DFT results

* Ga₇P₄As₂Sb (space group R3m, no. 160): GGA-PBEsol bulk modulus 73 GPa